DFT results

DFT-r2SCAN gives Ba2InRuO6 (Fm-3m) a ruthenium 4d occupation number per atom of 5.6, an occupied Ru 4d band center relative to the valence band maximum of -4.16 eV, an oxygen 2p occupation number per atom of 5.1 and an occupied O 2p band center relative to the valence band maximum of -2.56 eV. DFT-r2SCAN gives Ba₂Rh₅Sn₄ (Fmmm, orthorhombic) a barium 5p occupation number per atom of 6.0, an occupied Ba 5p band center relative to the Fermi level of -13.63 eV, a rhodium 4d occupation number per atom of 8.6, an occupied Rh 4d band center relative to the Fermi level of -2.24 eV, a tin 5s occupation number per atom of 1.4 and an occupied Sn 5s band center relative to the Fermi level of -7.90 eV. DFT-r2SCAN predicts that Ag₂Au₉Zn (P4/mmm, tetragonal) has a silver 4d occupation number per atom of 9.9, an occupied Ag 4d band center relative to the Fermi level of -4.58 eV, a gold 5d occupation number per atom of 9.8, an occupied Au 5d band center relative to the Fermi level of -4.50 eV, a zinc 3d occupation number per atom of 10 and an occupied Zn 3d band center relative to the Fermi level of -7.84 eV. DFT-r2SCAN gives Y₃Ru₂Au (P4/mmm, tetragonal) an yttrium 4d occupation number per atom of 2.1, an occupied Y 4d band center relative to the Fermi level of -2.05 eV, a ruthenium 4d occupation number per atom of 7.5, an occupied Ru 4d band center relative to the Fermi level of -1.66 eV, a gold 5d occupation number per atom of 9.6 and an occupied Au 5d band center relative to the Fermi level of -5.11 eV. DFT-r2SCAN gives La2Rh4Ge3Bi (P-4m2) a germanium 4s occupation number per atom of 1.4, an occupied Ge 4s band center relative to the Fermi level of -9.06 eV, a germanium 4p occupation number per atom of 2.7, an occupied Ge 4p band center relative to the Fermi level of -3.43 eV, a bismuth 6s occupation number per atom of 1.6 and an occupied Bi 6s band center relative to the Fermi level of -11.67 eV. DFT-r2SCAN gives FrBrF4 (Immm) a bromine 4p occupation number per atom of 3.3, an occupied Br 4p band center relative to the valence band maximum of -4.07 eV, a fluorine 2p occupation number per atom of 5.5 and an occupied F 2p band center relative to the valence band maximum of -3.02 eV. DFT-r2SCAN predicts that La₂InO₂ (I4/mmm, tetragonal) has a lanthanum 5d occupation number per atom of 1.3, an occupied La 5d band center relative to the valence band maximum of -4.16 eV, a lanthanum 4f occupation number per atom of 0.2, an occupied La 4f band center relative to the valence band maximum of -3.57 eV, an indium 5s occupation number per atom of 1.5 and an occupied In 5s band center relative to the valence band maximum of -4.89 eV. DFT-r2SCAN gives Y₃Pd₄Al₂ (C2/m, monoclinic) an yttrium 4d occupation number per atom of 1.9, an occupied Y 4d band center relative to the Fermi level of -2.37 eV, a palladium 4d occupation number per atom of 9.3, an occupied Pd 4d band center relative to the Fermi level of -3.64 eV, an aluminum 3p occupation number per atom of 2.3 and an occupied Al 3p band center relative to the Fermi level of -2.73 eV. DFT-r2SCAN predicts that AcScMoO₆ (P312, trigonal) has a scandium 3d occupation number per atom of 1.2, an occupied Sc 3d band center relative to the valence band maximum of -2.43 eV, an actinium 6d occupation number per atom of 0.9, an occupied Ac 6d band center relative to the valence band maximum of -2.60 eV, an actinium 5f occupation number per atom of 0.4 and an occupied Ac 5f band center relative to the valence band maximum of -1.88 eV. r²SCAN+U gives BaCo3(CO3)4 (R3) an oxygen 2p occupation number per atom of 4.9 and an occupied O 2p band center relative to the valence band maximum of -3.83 eV. r²SCAN+U+rVV10 gives NaMn₃I₈ (R3̄m, rhombohedral) a manganese 3d occupation number per atom of 5.3, an occupied Mn 3d band center relative to the Fermi level of -4.03 eV, an iodine 5p occupation number per atom of 5.5 and an occupied I 5p band center relative to the Fermi level of -1.85 eV. DFT-r2SCAN predicts that YbMoO4Cl (P-1) has an oxygen 2p occupation number per atom of 4.7, an occupied O 2p band center relative to the valence band maximum of -2.70 eV, a chlorine 3p occupation number per atom of 5.4 and an occupied Cl 3p band center relative to the valence band maximum of -1.03 eV. DFT-r2SCAN predicts that Cd₃BeS₄ (P4̄3m, cubic) has a cadmium 4d occupation number per atom of 10, an occupied Cd 4d band center relative to the valence band maximum of -7.52 eV, a sulfur 3p occupation number per atom of 5.1 and an occupied S 3p band center relative to the valence band maximum of -2.07 eV. r²SCAN+rVV10 gives LiBa₂CuAs₂ (P6̄m2, hexagonal) an arsenic 4p occupation number per atom of 4.8 and an occupied As 4p band center relative to the valence band maximum of -1.88 eV. DFT-r2SCAN gives La₃Zn₂Ge (P3̄m1, trigonal) a lanthanum 5d occupation number per atom of 2.4, an occupied La 5d band center relative to the Fermi level of -1.69 eV, a lanthanum 4f occupation number per atom of 0.2, an occupied La 4f band center relative to the Fermi level of -1.02 eV, a zinc 3d occupation number per atom of 9.9 and an occupied Zn 3d band center relative to the Fermi level of -7.16 eV. r²SCAN+rVV10 predicts that C₆H₅N₃O₂ (P2₁2₁2₁, orthorhombic) has a carbon 2p occupation number per atom of 2.7, an occupied C 2p band center relative to the valence band maximum of -5.74 eV, a hydrogen 1s occupation number per atom of 0.7, an occupied H 1s band center relative to the valence band maximum of -7.36 eV, an oxygen 2p occupation number per atom of 4.5 and an occupied O 2p band center relative to the valence band maximum of -3.69 eV. DFT-r2SCAN predicts that Mg₂RhAg (Fm3̄m, cubic) has a rhodium 4d occupation number per atom of 9.0, an occupied Rh 4d band center relative to the Fermi level of -2.00 eV, a silver 4d occupation number per atom of 9.9 and an occupied Ag 4d band center relative to the Fermi level of -5.58 eV. DFT-r2SCAN predicts that stannite-type Cu₂ZnGeSe₄ has a copper 3d occupation number per atom of 9.8, an occupied Cu 3d band center relative to the valence band maximum of -2.08 eV, a zinc 3d occupation number per atom of 10, an occupied Zn 3d band center relative to the valence band maximum of -7.54 eV, a germanium 4s occupation number per atom of 1.4 and an occupied Ge 4s band center relative to the valence band maximum of -10.21 eV. DFT-r2SCAN predicts that La₄Cu₃Zn (Pmm2, orthorhombic) has a zinc 3d occupation number per atom of 9.9 and an occupied Zn 3d band center relative to the Fermi level of -7.22 eV. r²SCAN+rVV10 predicts that Ba₃LaBiS₆ (R3̄c, rhombohedral) has a barium 5p occupation number per atom of 6.0, an occupied Ba 5p band center relative to the valence band maximum of -12.40 eV, a lanthanum 5d occupation number per atom of 1.8, a lanthanum 4f occupation number per atom of 0.2, an occupied La 4f band center relative to the valence band maximum of -1.46 eV and a bismuth 6s occupation number per atom of 1.9. r²SCAN+rVV10 predicts that AuSCl (P1̄, triclinic) has a gold 5d occupation number per atom of 9.3, an occupied Au 5d band center relative to the valence band maximum of -3.39 eV, a sulfur 3p occupation number per atom of 4.2, an occupied S 3p band center relative to the valence band maximum of -3.99 eV, a chlorine 3p occupation number per atom of 5.4 and an occupied Cl 3p band center relative to the valence band maximum of -2.50 eV. DFT-r2SCAN gives Y₆Ni₂Sb (Immm, orthorhombic) an yttrium 4d occupation number per atom of 2.1, an occupied Y 4d band center relative to the Fermi level of -1.62 eV, a nickel 3d occupation number per atom of 8.9, an occupied Ni 3d band center relative to the Fermi level of -2.02 eV, an antimony 5s occupation number per atom of 1.5 and an occupied Sb 5s band center relative to the Fermi level of -10.00 eV. DFT-r2SCAN predicts that LaAu₄Al (Cmmm, orthorhombic) has a lanthanum 5d occupation number per atom of 2.2, an occupied La 5d band center relative to the Fermi level of -2.83 eV, a lanthanum 4f occupation number per atom of 0.2, an occupied La 4f band center relative to the Fermi level of -2.56 eV, a gold 5d occupation number per atom of 9.6 and an occupied Au 5d band center relative to the Fermi level of -4.95 eV. r²SCAN+rVV10 gives C₁₄H₁₃N₅O₅S (P1̄, triclinic) a carbon 2p occupation number per atom of 2.6, an occupied C 2p band center relative to the valence band maximum of -5.68 eV, a hydrogen 1s occupation number per atom of 0.6, an occupied H 1s band center relative to the valence band maximum of -6.29 eV, an oxygen 2p occupation number per atom of 4.7 and an occupied O 2p band center relative to the valence band maximum of -3.89 eV.